First-principles data

| Compound | Symmetry | System | Functional | Result |
|---|---|---|---|---|
| intermetallic TiTaWPt | F-43m, #216 | - | DFT-HSE06 | calculated electronic band gap 0.0 eV |
| CaHfTaIr2 | I-4m2 | - | DFT-r2SCAN | unscreened Drude plasma frequency ħω_p 3.49 eV; minimum unscreened plasma energy over polarizations 3.42 eV; lowest volume plasmon energy E_p 14.34 eV; total solar absorptance of an opaque surface 51 %; visible transmittance T_vis at a film thickness of 10 nm 37 %; width of the hyperbolic region 0.00 eV |
| intermetallic PdCuZn2 | P4/mmm, #123 | - | DFT-r2SCAN | imaginary part of the interband dielectric function at 0.5 eV 48; imaginary part of the interband dielectric function at 0.75 eV 22; imaginary part of the interband dielectric function at 1 eV 8.4; imaginary part of the interband dielectric function at 1.25 eV 5.0; imaginary part of the interband dielectric function at 1.5 eV 4.0; imaginary part of the interband dielectric function at 2 eV 4.0 |
| Rh3PdSb2 (rhodium palladium antimonide) | Pmc21, #26 | Mössbauer signal from 121Sb nuclei | DFT-r2SCAN | mean IS (vs. InSb) 2.60 mm/s |
| CsRbPbF6 | P312 | - | DFT-r2SCAN | calculated electronic band gap 4.6 eV |
| Rh2SiAs | Pmc21, #26 | - | DFT-r2SCAN | imaginary part of the interband dielectric function at 0.5 eV 3.7; imaginary part of the interband dielectric function at 0.75 eV 5.7; imaginary part of the interband dielectric function at 1 eV 8.8; imaginary part of the interband dielectric function at 1.25 eV 11; imaginary part of the interband dielectric function at 1.5 eV 16; imaginary part of the interband dielectric function at 2 eV 18 |
| ScWN3 (scandium tungsten nitride) | P21/m, #11 | hole carriers | r²SCAN with spin–orbit coupling | thermoelectric power (TEP) at 600 K with doping of 1e+18 per cubic centimetre 757 μV K⁻¹; thermoelectric power (TEP) at 600 K with doping of 1e+19 per cubic centimetre 559 μV K⁻¹; thermoelectric power (TEP) at 600 K with doping of 1e+20 per cubic centimetre 361 μV K⁻¹; thermoelectric power (TEP) at 600 K with doping of 1e+21 per cubic centimetre 173 μV K⁻¹ |
| Ca2NiTiO6 (calcium nickel titanium oxide) | R-3, #148 | - | r²SCAN+U | E_form -2.6 eV atom⁻¹ |